Calculated properties

At the r2SCAN+rVV10 level, CrMnS$_4$ (P2/m) shows a magnetic polarization J of 0.54 T and a degree of spin polarisation at the Fermi energy of 63 %. At the DFT (r2SCAN) level, Sn$_3$Y$_5$ (I4/mcm) shows a magnetic polarization J of 0.18 T and a degree of spin polarisation at the Fermi energy of 37 %. According to r2SCAN+U, Cr$_2$MoO$_6$Si (P1) has a magnetic polarization J of 0.47 T. According to r2SCAN+U, Rb2LiUBr6 (Fm-3m) has a magnetic polarization J of 0.10 T. At the r2SCAN+U level, Ca$_2$FeIrO$_6$ (C2/m) shows a magnetic polarization J of 0.71 T and a degree of spin polarisation at the Fermi energy of -100 %. At the r2SCAN+U level, Ba$_4$CrO$_{12}$Sn$_3$ (Im$\bar{3}$m) shows a magnetic polarization J of 0.086 T. At the DFT (r2SCAN) level, BaScF6 (R-3m) shows a magnetic polarization J of 0.097 T and a degree of spin polarisation at the Fermi energy of -100 %. According to r2SCAN+rVV10, GdPuCl6 (C2) has a magnetic polarization J of 0.093 T.